Computed values

[DFT (r2SCAN)] double perovskite Gd2MgIrO6: isochoric heat capacity CV at T = 50 K = 34 J/(mol K), isochoric heat capacity CV at T = 100 K = 83 J/(mol K), isochoric heat capacity CV at T = 200 K = 158 J/(mol K), isochoric heat capacity CV at T = 298 K = 197 J/(mol K), isochoric heat capacity CV at T = 600 K = 234 J/(mol K), isochoric heat capacity CV at T = 1000 K = 244 J/(mol K)
[DFT (r2SCAN)] CsCl-type RuGa: isochoric heat capacity CV at T = 50 K = 12.8 J/(mol K), isochoric heat capacity CV at T = 100 K = 31.4 J/(mol K), isochoric heat capacity CV at T = 200 K = 43.8 J/(mol K), isochoric heat capacity CV at T = 298 K = 47.0 J/(mol K), isochoric heat capacity CV at T = 600 K = 49.2 J/(mol K), isochoric heat capacity CV at T = 1000 K = 49.6 J/(mol K)